Computed values

When Sr₄Zn₃In (Pmm2) is calculated with r2SCAN, the width of the hyperbolic region is 0.00 eV and the mean imaginary part of the interband dielectric function from 800 to 2500 nm is 26. We ran r2SCAN+rVV10 on Rb₃Y₂PuSe₆ (C2/m) and found that its Js is 0.16 T. When C₁₀H₈ClN (Pca2₁) is calculated with r2SCAN+rVV10, the number of electrons in occupied 3p states per Cl atom is 5.1 and the band center ε_3p − E_VBM of occupied Cl states is -3.01 eV. We ran WC on Al₂CO (R3̄m) (at 12 gigapascals) and found that its mean atomic volume is 9.5 A^3/atom. When NaHF₂(112̄0) with a MgF₂(100) overlayer is calculated with r2SCAN+rVV10, the work of separation is 0.58 J/m^2, the d_min (film–substrate) is 1.93 Å and the interfacial dipole is 1.92 eV. We ran r2SCAN on SrLaPt₂ (Amm2) and found that its La quadrupolar coupling magnitude is 13.9 MHz and its highest La NQR frequency is 2.69 MHz. When ZnTe(110) on a TlBr(100) substrate is calculated with r2SCAN+rVV10 with HSE06 band edges, the valence-band edge of ZnTe above that of TlBr is -0.32 eV. When Sc2Ru5AlSi2 (P4/mbm) is calculated with r2SCAN, the net magnetic moment μ is 0.00 μ_B/atom. When LuSi₂TaO₈ (I4̄m2) is calculated with PBEsol, the frequency of the lowest Γ-point optical mode (negative values denote imaginary frequencies) is 121.7 1/cm, the average electronic part of the relative permittivity is 4.212, the average κL at 300 K is 15.03 W m-1 K-1, the basal-plane (⊥ c) lattice thermal conductivity at T = 300 K is 14.50 W m-1 K-1, the c-axis κ_lat at 300 K is 16.09 W m-1 K-1 and the mean κ_lat of the monoisotopic crystal at T = 300 K is 15.05 W m-1 K-1. When MgZnSe₂ (P3m1) is calculated with LDA, the me* is 0.12 mₑ. When TlCuPaS3 (Cmcm) is calculated with r2SCAN, the absolute local spin moment on Pa including SOC is 0.83 μ_B. When AlB2-type ZrB2 (P6/mmm) (-1.6% uniaxial strain along [1-100]) is calculated with r2SCAN, the frequency of the lowest Γ-point optical mode (negative values denote imaginary frequencies) is 450.6 1/cm.